Calculated properties

* MoBr3 (P63/mcm, #193): r2SCAN+U+rVV10 rms displacement of Mo along c at 298 K 0.145 Å, rms displacement of Mo perpendicular to c at 298 K 0.135 Å, rms displacement of Br along c at 298 K 0.165 Å, rms displacement of Br perpendicular to c at 298 K 0.158 Å
* La2Cu2O2TeS (P4mm, #99): r²SCAN rms displacement of La along c at 298 K 0.085 Å, rms displacement of La perpendicular to c at 298 K 0.075 Å, rms displacement of Cu along c at 298 K 0.130 Å, rms displacement of Cu perpendicular to c at 298 K 0.170 Å, rms displacement of O along c at 298 K 0.098 Å, rms displacement of O perpendicular to c at 298 K 0.080 Å
* CoAl2Si2 (C2/m, #12): r²SCAN Co a-axis RMS displacement at 298 K 0.066 Å, root-mean-square displacement of cobalt atoms along b at 298 K 0.066 Å, rms displacement of Co along c at 298 K 0.064 Å, Al a-axis RMS displacement at 298 K 0.074 Å, root-mean-square displacement of aluminum atoms along b at 298 K 0.083 Å, rms displacement of Al along c at 298 K 0.094 Å
* Bi2Sn4Se7 (C2/m, #12): r2SCAN+rVV10 root-mean-square displacement of bismuth atoms along b at 298 K 0.126 Å, rms displacement of Bi along c at 298 K 0.118 Å, Sn a-axis RMS displacement at 298 K 0.127 Å, root-mean-square displacement of tin atoms along b at 298 K 0.127 Å, rms displacement of Sn along c at 298 K 0.129 Å
* SrLaAl3O7 (Cmm2, #35): r²SCAN Sr a-axis RMS displacement at 298 K 0.071 Å, root-mean-square displacement of strontium atoms along b at 298 K 0.097 Å, rms displacement of Sr along c at 298 K 0.082 Å, La a-axis RMS displacement at 298 K 0.087 Å, root-mean-square displacement of lanthanum atoms along b at 298 K 0.062 Å, rms displacement of La along c at 298 K 0.073 Å
* monoclinic FeAsO4: r2SCAN+U O a-axis RMS displacement at 298 K 0.104 Å, root-mean-square displacement of oxygen atoms along b at 298 K 0.095 Å, rms displacement of O along c at 298 K 0.108 Å
* TaVO4 (C2/m, #12): r2SCAN+U O a-axis RMS displacement at 298 K 0.081 Å, root-mean-square displacement of oxygen atoms along b at 298 K 0.084 Å, rms displacement of O along c at 298 K 0.079 Å
* Cu2CdSnSeS3 (Cm, #8): r²SCAN S a-axis RMS displacement at 298 K 0.107 Å, root-mean-square displacement of sulfur atoms along b at 298 K 0.103 Å, rms displacement of S along c at 298 K 0.104 Å
* Ca2RhNbO6 (P21/c): r²SCAN Ca a-axis RMS displacement at 298 K 0.082 Å, root-mean-square displacement of calcium atoms along b at 298 K 0.079 Å, rms displacement of Ca along c at 298 K 0.085 Å, Rh a-axis RMS displacement at 298 K 0.050 Å, root-mean-square displacement of rhodium atoms along b at 298 K 0.048 Å, rms displacement of Rh along c at 298 K 0.050 Å
* BaSr2O3 (Immm, #71): r²SCAN Ba a-axis RMS displacement at 298 K 0.090 Å, root-mean-square displacement of barium atoms along b at 298 K 0.081 Å, rms displacement of Ba along c at 298 K 0.089 Å, Sr a-axis RMS displacement at 298 K 0.082 Å, root-mean-square displacement of strontium atoms along b at 298 K 0.088 Å, rms displacement of Sr along c at 298 K 0.082 Å
* C16H10CdN6S2 (P-1, #2): r2SCAN+rVV10 Cd a-axis RMS displacement at 298 K 0.130 Å, root-mean-square displacement of cadmium atoms along b at 298 K 0.175 Å, rms displacement of Cd along c at 298 K 0.124 Å, C a-axis RMS displacement at 298 K 0.134 Å, root-mean-square displacement of carbon atoms along b at 298 K 0.156 Å, rms displacement of C along c at 298 K 0.124 Å
* ordered Ga0.5Al1.5O3 (P-1, #2): r²SCAN Ga a-axis RMS displacement at 298 K 0.055 Å, root-mean-square displacement of gallium atoms along b at 298 K 0.056 Å, rms displacement of Ga along c at 298 K 0.062 Å, Al a-axis RMS displacement at 298 K 0.060 Å, root-mean-square displacement of aluminum atoms along b at 298 K 0.057 Å, rms displacement of Al along c at 298 K 0.060 Å